Simulation summary

Calculations on BaSrZrO4 (space group C2/m) with DFT-r2SCAN yield a unit cell volume (56 atoms) of 899.9 Å³.
Calculations on MoSe2 (space group P63/mmc) with HSE06+D3 yield a unit cell volume of 113.0 Å³ and a number of atoms in the cell of 6.
Calculations on CsRbBr2F12 (space group R-3m) with DFT-PBEsol yield a unit cell volume (hexagonal axes, 48 atoms) of 854.0 Å³.
Calculations on C15 TaV2 (space group Fd-3m) with vdW-DF3-opt2 yield a unit cell volume (Z = 8) of 354.5 Å³ and a volume per atom of 14.77 Å³.
Calculations on V4CN3 (space group P3m1) with MACE-MPA-0 (machine-learned potential) (remark: doubtful: it relaxed to a cell whose proportions differ from the given one's by over 8%) yield a unit cell volume (8 atoms) of 86.25 Å³ and a volume per atom of 10.78 Å³.
With DFT-r2SCAN, we obtain for HfIrZn (space group Cmcm) a unit cell volume of 200.8 Å³ and a number of formula units Z of 4.
Calculations on In2Sc5TiAg4 (space group I4/mmm) with DFT-r2SCAN yield a unit cell volume of 489.1 Å³ and a number of formula units Z of 2.
With DFT-HSE06, we obtain for AgBi2PO6 (space group P2/m) a unit cell volume of 140.3 Å³ and a number of formula units Z of 1.
Calculations on La2Pd6Zn (space group P-3m1) with DFT-r2SCAN yield a unit cell volume of 170.3 Å³ and a number of formula units Z of 1.
Calculations on Au5Sn (space group R32) with DFT-r2SCAN yield a unit cell volume (hexagonal axes, 18 atoms) of 331.0 Å³.
Calculations on Eu2BiFeO7 (space group Imma) with r2SCAN+U yield a unit cell volume of 582.1 Å³, a number of atoms in the cell of 44 and a volume per atom of 13.23 Å³.
Calculations on NpGeI6 (space group C2/m) with r2SCAN+rVV10 yield a unit cell volume (16 atoms) of 648.6 Å³.
Calculations on Mg2Ge2P3N (space group C2) with PET-OMAD-S (machine-learned potential) yield a unit cell volume of 300.2 Å³, a number of formula units Z of 2 and a volume per atom of 18.76 Å³.
Calculations on WNi4Pd (space group F-43m) with DFT-r2SCAN yield a unit cell volume of 282.7 Å³ and a number of atoms in the cell of 24.
With DFT-PBEsol, we obtain for Mo7RuN8 (space group P-3m1) a unit cell volume of 156.3 Å³ and a number of formula units Z of 1.
With DFT-PBEsol, we obtain for TiTaMo2 (space group Fm-3m) a unit cell volume of 252.7 Å³, a number of formula units Z of 4 and a volume per atom of 15.79 Å³.
Calculations on Co3Fe9O16 (space group P2) with r2SCAN+U yield a unit cell volume of 297.4 Å³ and a number of atoms in the cell of 28.
Calculations on 1T-LiTiS2 (space group P-3m1) with DFT-r2SCAN yield a unit cell volume (Z = 1) of 64.56 Å³.
Calculations on zinc-blende CdSe (space group F-43m) with PET-OMat-S (machine-learned potential) yield a unit cell volume (Z = 4) of 239.2 Å³.
With DFT-PBE, we obtain for Ga3N2P (space group Imm2) a unit cell volume of 172.6 Å³, a number of atoms in the cell of 12 and a volume per atom of 14.38 Å³.
With PET-MAD-S 1.6 (machine-learned potential), we obtain for Cd3Be5Te8 (space group R3m) a unit cell volume (hexagonal axes, Z = 3) of 1299 Å³.
With DFT-PBEsol, we obtain for HfSiO4 (space group P21) a unit cell volume (Z = 2) of 117.8 Å³ and a volume per atom of 9.817 Å³.
With DFT-r2SCAN, we obtain for Ba2ZnSn3 (space group Fmmm) a unit cell volume of 1611 Å³ and a number of formula units Z of 8.
Calculations on AgAu2Al3In (space group Amm2) with DFT-PBEsol yield a unit cell volume of 492.6 Å³, a number of formula units Z of 4 and a volume per atom of 17.59 Å³.
With SevenNet-l3i5 (machine-learned potential), we obtain for Na3Fe3GeO8 (space group P2/m) a unit cell volume of 174.2 Å³ and a number of formula units Z of 1.
With DFT-PBE, we obtain for MgZnTe2 (space group Cm) a unit cell volume of 254.6 Å³ and a number of formula units Z of 2.
Calculations on fluorite-type SiO2 with DFT (LDA) yield a unit cell volume of 91.87 Å³ and a number of formula units Z of 4.
Calculations on LaGa6Zn (space group P4/mmm) with DFT-HSE06 yield a unit cell volume (8 atoms) of 158.0 Å³.
Calculations on BiTcO5 (space group P-1) with DFT-r2SCAN yield a unit cell volume (Z = 2) of 235.6 Å³.
With DFT-r2SCAN, we obtain for Dy2S3 (space group R32) a unit cell volume (hexagonal axes, Z = 6) of 802.8 Å³ and a volume per atom of 26.76 Å³.
Calculations on Mg2Cu (space group P63/mmc) with DFT-r2SCAN yield a unit cell volume (Z = 2) of 104.3 Å³.
With MACE-MPA-0 (machine-learned potential), we obtain for CaLa3As3S (space group P-6m2) a unit cell volume (Z = 1) of 263.4 Å³ and a volume per atom of 32.92 Å³.